| Formula | Symmetry | System | measured | Theory | Remark | Result |
|---|---|---|---|---|---|---|
| tetragonal ZrMn4As2 | P42/mnm | - | - | r2SCAN meta-GGA | - | net moment 0.0 μB/atom |
| Mg2NF | I41/amd | S on N's site, in the growth that favours it most | - | r2SCAN with HSE06 band edges | further charges may be stable | formation energy with Fermi level at valence band top (charge 0) 2.98 eV |
| orthorhombic Pd8GaAs2 | Immm | - | - | r2SCAN meta-GGA | - | field gradient Vzz (Ga) 4.83 ×10²¹ V/m²; field gradient's asymmetry (Ga) 0.80; quadrupole coupling size (Ga) 20.0 MHz; highest NQR line (Ga) 11.0 MHz; field gradient Vzz (As) 2.76 ×10²¹ V/m²; field gradient's asymmetry (As) 0.07 |
| rhombohedral Sr3HgBr8 | R-3m | - | - | r2SCAN+rVV10 | - | electron density of states mass 0.45 m_e; effective density of conduction states at 300 K 7.5e+18 per cm³; distance to the next conduction band 3.04 eV; hole mass 2.3 m_e; hole density of states mass 10 m_e; effective density of valence states at 300 K 7.9e+20 per cm³ |
| MgTeO4 | P21/c | - | - | r2SCAN meta-GGA | - | mean electron mass 0.46 m_e |
| orthorhombic CaLaSn4 | Cmcm | - | - | r2SCAN meta-GGA | - | permittivity at 633 nm (ε1) -7.2; permittivity at 633 nm (ε2) 25 |
| orthorhombic LaCu5P3 | Cmcm | - | - | r2SCAN meta-GGA | - | plasma frequency 2.79 eV; rms Fermi velocity 4.19 ×10⁵ m/s; resistivity times mean free path 28.3 ×10⁻¹⁶ Ω m²; lowest plasma frequency 2.27 eV; highest plasma frequency 3.23 eV; resistivity times mean free path along best axis 20.5 ×10⁻¹⁶ Ω m² |
| orthorhombic ZnTaNbO6 | P21212 | at 300 K | - | r2SCAN meta-GGA | - | cubic forces at classical thermal displacements percent of harmonic 14; four phonon percent of heat carrying phonons scattering 5; tunnelling percent of conductivity 17 |
| cubic strontium hexafluoroplumbate | Fm-3m | - | - | r2SCAN meta-GGA | doubtful | hole mass (harmonic mean over directions) 5.892 m_e |
| film of Pm-3m YMg(111) on Pnma YAlO3(110), lattice match 3 | - | - | - | r2SCAN+rVV10 | this method failed a lab check: work of separation | work of separation 2.03 J/m² |
| film of C2/m Nb2Se(001) on F-43m InP(110) | - | - | - | r2SCAN+rVV10 | this method failed a lab check: work of separation | work of separation 0.74 J/m² |
| Pb(OH)Cl | C2/m | Cl vacancy | - | DD-RSH-CAM | further charges may be stable | transition level above valence band (+1/-1) 3.95 eV; transition level below conduction band (+1/-1) 0.66 eV |
| reidite (zirconium silicate) | I41/a | - | ZrSiO4 (zircon, I41/amd): bulk modulus 227 GPa (single crystal, linear P-V fit, static compression XRD) | r2SCAN meta-GGA | - | bulk modulus 246 GPa |
| monoclinic MgCr2Ge4O12 | C2 | - | - | r2SCAN+U | - | elastic constant (C46) -15.6 GPa |
| KSrTiOsO6 | F-43m | - | - | r2SCAN+U, by a search for non-collinear orders | - | net moment with spins free to turn 0.00 μB per formula unit |
| Mg5Ga2 | C2/c | - | - | r2SCAN meta-GGA | - | interband ε2 (0.5 eV) 91; interband ε2 (0.75 eV) 73; interband ε2 (1 eV) 56; interband ε2 (1.25 eV) 50; interband ε2 (1.5 eV) 48; interband ε2 (2 eV) 36 |